Computed values

## TaGe2 [P6_222]
r2SCAN results
unit cell volume: 144.3 Å³
number of formula units Z: 3

## rutile TiO2 [P42/mnm]
PET-OMAD-S (machine-learned potential) results
cell volume (Z = 2): 61.89 Å³

## ZrGe2SiO8 [Immm]
PET-MAD-S 1.6 (machine-learned potential) results
unit cell volume: 236.6 Å³
number of formula units Z: 2

## HfSeTe [P3m1]
rVV10 results
volume of the conventional unit cell (3 atoms): 85.74 Å³

## B5N3As2 [Imm2]
r2SCAN results
unit cell volume (Z = 2): 174.2 Å³

## CaLiSb [Pnma]
r2SCAN results
unit cell volume (12 atoms): 294.7 Å³
volume per atom: 24.56 Å³

## MoHfCN [P3m1]
PBE results
conventional cell volume: 44.11 Å³
number of formula units Z: 1

## orthorhombic NbKO3
rSCAN results
cell volume (Z = 2): 129.5 Å³
volume per atom: 12.95 Å³

## cubic BP
MACE-MPA-0 (machine-learned potential) results
cell volume: 92.87 Å³
number of atoms in the cell: 8
volume per atom: 11.61 Å³

## BiSbSe3 [Cc]
PET-OMat-S+D3(BJ) (machine-learned potential) results
conventional cell volume (Z = 4): 537.0 Å³

## Ni2AsSb [P-6m2]
SevenNet-l3i5 (machine-learned potential) results
cell volume V: 64.47 Å³
number of atoms in the cell: 4
volume per atom: 16.12 Å³

## Rh5NbSc4 [P4/mmm]
r2SCAN results
cell volume V: 163.8 Å³
number of formula units Z: 1